DFT results

Formula & Symmetry & Functional & Result \\
\hline
Hf$_2$VC$_2$ & #166 & PET-OMat-S (machine-learned potential) & unit-cell volume (hexagonal axes, Z = 3) 199.1 Å³; volume per atom 13.28 Å³ \\
Sc$_5$AsO$_4$ & #71 & HSE & unit-cell volume (Z = 2) 258.2 Å³ \\
TiFeBe4 & F-43m & r²SCAN & unit-cell volume 224.9 Å³; number of atoms in the cell 24 \\
ordered Mg$_{0.5}$Zn$_{0.5}$Cl$_2$ & #10 & PBEsol+D3 & unit-cell volume 125.7 Å³; number of atoms in the cell 6 \\
K6NI3 & Fm-3m & PET-MAD-S 1.6 (machine-learned potential) & unit-cell volume (40 atoms) 1732 Å³; volume per atom 43.29 Å³ \\
LiY$_6$In$_5$ & #65 & r²SCAN & unit-cell volume 631.2 Å³; number of formula units Z 2 \\
Ta$_2$NCl$_2$ & #164 & GGA-PBE & unit-cell volume (Z = 1) 96.20 Å³; volume per atom 19.24 Å³ \\
AgInSnS4 & Imma & r²SCAN & unit-cell volume (Z = 4) 634.2 Å³; volume per atom 22.65 Å³ \\
BaMgZrSe$_4$ & #125 & HSE & unit-cell volume (Z = 2) 456.9 Å³ \\
MoSe$_2$ & #12 & vdW-DF2 & unit-cell volume 285.8 Å³; number of atoms in the cell 12 \\
Rb2Ag2SeTe & P-6m2 & HISS & unit-cell volume 194.8 Å³; number of formula units Z 1; volume per atom 32.46 Å³ \\
paraelectric Sn$_2$P$_2$Se$_6$ & - & HSE06+D3 & unit-cell volume 478.6 Å³; number of atoms in the cell 20; volume per atom 23.93 Å³ \\
YMnCoSi$_2$ & #119 & r²SCAN & unit-cell volume (Z = 2) 153.9 Å³; volume per atom 15.39 Å³ \\
KMg$_2$BiSe & #62 & HSE06+D3 & unit-cell volume (Z = 4) 525.0 Å³ \\
GaSb & - & MACE-MPA-0+D3(BJ) (machine-learned potential) & unit-cell volume 229.8 Å³; number of atoms in the cell 8; volume per atom 28.72 Å³ \\
TaIn$_3$ & #139 & r²SCAN & unit-cell volume (Z = 2) 165.4 Å³; volume per atom 20.67 Å³ \\